DFT results

HfNbMoS6 [R3] was studied in DFT (r2SCAN) (remark: not the ground state), where its density of states within about 0.2 eV of the Fermi energy equals 0.244 states/eV per atom, its spin polarization near E_F equals 23.00 % and its highest spin moment of any atom equals 1.970 μ_B. TaPt6Sn [P4/mmm] was studied in DFT (r2SCAN), where its density of states within about 0.2 eV of the Fermi energy equals 0.482 states/eV per atom, its modulus of rigidity (Hill average) equals 71.19 GPa, its Young's modulus (Voigt–Reuss–Hill average) equals 194.1 GPa, its single-crystal elastic constant C11 equals 343.3 GPa, its single-crystal elastic constant C12 equals 193.0 GPa and its single-crystal elastic constant C13 equals 185.1 GPa. Mg2CoPtCu4 [I4/mmm] was studied in MS-B86bl (remark: not the ground state), where its density of states within about 0.2 eV of the Fermi energy equals 0.333 states/eV per atom, its spin polarization near E_F equals -19.66 % and its highest spin moment of any atom equals 1.703 μ_B. A (101) slab of Rh5Ni4 [I4/mmm] (9.9 Å thick layer) was studied in DFT (PBEsol), where its density of states within about 0.2 eV of the Fermi energy equals 1.813 states/eV per atom, its spin polarization near E_F equals -2.61 % and its highest spin moment of any atom equals 0.526 μ_B. NiGe [P213] (on the lattice of NiSi) was studied in r2SCAN+SOC, where its density of states within about 0.2 eV of the Fermi energy equals 0.317 states/eV per atom. Within DFT (LDA), UFe2Si2 [I4/mmm] (biaxial ε_∥ = +0.75%, (001) plane) is found to have a density of states within about 0.2 eV of the Fermi energy of 0.874 states/eV per atom, a highest spin moment of any atom of 0.000 μ_B, a strain energy per atom of 1.994 meV atom⁻¹ and a mean in-plane stress (negative in compression) of 3.144 GPa. ZrRhCoAl [F-43m] was studied in HISS (remark: not the ground state), where its density of states within about 0.2 eV of the Fermi energy equals 0.246 states/eV per atom, its spin polarization near E_F equals 100 % and its highest spin moment of any atom equals 1.656 μ_B. Within hybrid DFT (HSE06), L10 VPt (biaxial ε_∥ = +3%, (100) plane) is found to have a density of states within about 0.2 eV of the Fermi energy of 0.455 states/eV per atom, a ⟨v_F⟩ of 6.693 10⁵ m/s, a strain energy per atom of 47.92 meV atom⁻¹ and a mean in-plane stress (negative in compression) of 17.35 GPa. USn [R-3m] (+2.4% uniaxial strain parallel to [0001]) was studied in DFT (r2SCAN), where its density of states within about 0.2 eV of the Fermi energy equals 1.261 states/eV per atom, its ⟨v_F⟩ equals 3.310 10⁵ m/s, its spin polarization near E_F equals 64.01 %, its highest spin moment of any atom equals 2.061 μ_B and its uniaxial stress (tension positive) equals 3.961 GPa. ordered GaP0.25Sb0.75 [R3m] was studied in DFT (LDA), where its density of states within about 0.2 eV of the Fermi energy equals 0.042 states/eV per atom. NiAu2 [C2/m] (P = 8 GPa) was studied in DFT (r2SCAN), where its density of states within about 0.2 eV of the Fermi energy equals 0.561 states/eV per atom, its spin polarization near E_F equals -48.17 % and its highest spin moment of any atom equals 0.609 μ_B. The (11-20) surface of LaSc2NO2 [P-3m1] (4.8 Å film) was studied in DFT (PBEsol), where its density of states within about 0.2 eV of the Fermi energy equals 0.527 states/eV per atom. Ag3BiSe4 [I-42m] ((001) in-plane biaxial strain of +2.4%, no out-of-plane cell relaxation) was studied in DFT (r2SCAN), where its density of states within about 0.2 eV of the Fermi energy equals 0.564 states/eV per atom, its strain energy per atom equals 9.770 meV atom⁻¹ and its mean in-plane stress (negative in compression) equals 2.189 GPa. 211 MAX phase vanadium aluminium carbide was studied in optB88-vdW, where its density of states within about 0.2 eV of the Fermi energy equals 0.593 states/eV per atom. Mo3Co4Sn2 [P-3m1] was studied in r2SCAN+rVV10, where its density of states within about 0.2 eV of the Fermi energy equals 0.569 states/eV per atom, its spin polarization near E_F equals 26.56 % and its highest spin moment of any atom equals 1.673 μ_B. Au3Cu [Pmmn] (+1.6% biaxial strain in the (001) plane, other dimensions held) was studied in hybrid DFT (HSE06) (remark: doubtful: the k-mesh, or the interpolation on it, may be too coarse), where its density of states within about 0.2 eV of the Fermi energy equals 0.263 states/eV per atom. Within DFT (PBEsol), the (11-20) surface of Ru3PtAl4 [R-3m] (10.5 Å film) is found to have a density of states within about 0.2 eV of the Fermi energy of 0.580 states/eV per atom. Within rVV10, Zr2WS2Se4 [P3m1] is found to have a density of states within about 0.2 eV of the Fermi energy of 0.290 states/eV per atom, a modulus of rigidity (Hill average) of 25.53 GPa, a Young's modulus (Voigt–Reuss–Hill average) of 62.84 GPa, a single-crystal elastic constant C11 of 113.6 GPa, a single-crystal elastic constant C12 of 24.57 GPa and a single-crystal elastic constant C13 of 13.69 GPa. Within DFT (LDA), CaSc2Pt3 [P4/mmm] is found to have a density of states within about 0.2 eV of the Fermi energy of 0.552 states/eV per atom. Within hybrid DFT (HSE06), Au5InSb [P4/mmm] (in the Pd5InSb lattice) is found to have a density of states within about 0.2 eV of the Fermi energy of 0.275 states/eV per atom. Lu3As2Bi [P-3m1] was studied in PBEsol+U+SOC, where its density of states within about 0.2 eV of the Fermi energy equals 0.271 states/eV per atom. A (110) slab of RuPtNi2Al2 [P4mm] (9.9 Å thick layer) was studied in r2SCAN+rVV10, where its density of states within about 0.2 eV of the Fermi energy equals 0.818 states/eV per atom. Within r2SCAN+SOC, NbW7 [P4/mmm] (P = 16 GPa) is found to have a density of states within about 0.2 eV of the Fermi energy of 0.334 states/eV per atom. Within DFT (LDA), V4ZnC2Sb [P-6m2] is found to have a density of states within about 0.2 eV of the Fermi energy of 0.766 states/eV per atom. InGa3N3As [P3m1] was studied in r2SCAN+D3(BJ), where its density of states within about 0.2 eV of the Fermi energy equals 0.068 states/eV per atom. Within DFT (r2SCAN), Zr2NiSbP [P63/mmc] is found to have a density of states within about 0.2 eV of the Fermi energy of 0.593 states/eV per atom. Within vdW-DF3-opt2, a (100) slab of Au3AgSn2 [Cmcm] (12.0 Å thick layer) is found to have a density of states within about 0.2 eV of the Fermi energy of 0.320 states/eV per atom. YWO4 [Cmmm] ((010) in-plane biaxial strain of +3%, no out-of-plane cell relaxation) was studied in DFT (LDA), where its density of states within about 0.2 eV of the Fermi energy equals 0.420 states/eV per atom, its strain energy per atom equals 39.59 meV atom⁻¹ and its mean in-plane stress (negative in compression) equals 15.72 GPa. CoPtCu [I4mm] was studied in hybrid DFT (HSE06), where its density of states within about 0.2 eV of the Fermi energy equals 0.279 states/eV per atom, its spin polarization near E_F equals -18.10 % and its highest spin moment of any atom equals 2.319 μ_B. Within rev-vdW-DF2, Sc6Al2CN [Fm-3m] (+1.2% uniaxial strain parallel to [111]) is found to have a density of states within about 0.2 eV of the Fermi energy of 0.343 states/eV per atom. Ru4RhNi [P3m1] was studied in AM05, where its density of states within about 0.2 eV of the Fermi energy equals 1.044 states/eV per atom. Within DFT (r2SCAN), Ta2GaB [R3m] is found to have a density of states within about 0.2 eV of the Fermi energy of 0.295 states/eV per atom and a ⟨v_F⟩ of 5.422 10⁵ m/s.